First-principles data

Calculations on thortveitite-type In2Ge2O7 with r2SCAN+D3(BJ) yield a computed energy band gap of 2.8 eV. Experiment gives it a band gap of 4.43 eV.
Calculations on Cs2Sr2PAs [P4mm, #99] with B1WC yield a computed energy band gap of 2.0 eV.
Calculations on AgF [P2_1/m, #11] with DFT-r2SCAN yield a computed energy band gap of 0.0 eV. Measurements on AgF (rocksalt, Fm-3m) find a band gap of 2.8 eV (indirect).
With DFT-HSE06, we obtain for Mg3CoCl8 [R-3m, #166] a computed energy band gap of 4.4 eV.
With DFT-HSE06, we obtain for RbBeAs [P-6m2, #187] a computed energy band gap of 1.5 eV.
Calculations on Cu2Al2S3Te [C2, #5] (biaxially strained by +2.25% in the (100) plane, cell otherwise fixed) with DSH yield a computed energy band gap of 2.9 eV.
With DFT-HSE06, we obtain for AgBi(SeO4)2 [I-4, #82] a computed energy band gap of 3.6 eV.
With LDA (VWN), we obtain for Y2Se3 [R-3c, #167] a computed energy band gap of 1.9 eV.
With DFT-r2SCAN, we obtain for HfZr7 [Immm] a computed energy band gap of 0.0 eV.
Calculations on 2H-MoSe2 with HSEsol yield a computed energy band gap of 1.5 eV. In experiments on it, the band gap is 1.1 eV (indirect).
Calculations on Rh2AuAl [P4/mmm] with DFT-r2SCAN yield a computed energy band gap of 0.0 eV.
Calculations on CrTeBr [R3m, #160] with DFT-HSE06 yield a computed energy band gap of 1.0 eV.